Computed values

monoclinic CoTi3Te (No. 11) by r2SCAN → cell volume 171.4 Å³, number of formula units Z 2
L12 Ni3Mn (No. 221) by LDA → unit cell volume (4 atoms) 41.28 Å³
monoclinic MoMg2O5 (No. 5) by PBEsol → cell volume (Z = 2) 191.6 Å³
orthorhombic NiTa5ZrGe2 (No. 38) by PBEsol → unit-cell volume 299.5 Å³, number of atoms in the cell 18
monoclinic Pu3CeBa4O12 (No. 8) by r2SCAN+U → cell volume V 683.2 Å³, number of atoms in the cell 40
Li6CuAl (P-6m2) by PET-OMAD-S (machine-learned potential) → unit cell volume (Z = 1) 128.5 Å³
ScAlN2 (P4/mmm) by LDA → volume of the conventional unit cell (4 atoms) 38.61 Å³
orthorhombic SnHfPb2O6 (No. 25) by PBEsol → volume of the unit cell 139.1 Å³, number of formula units Z 1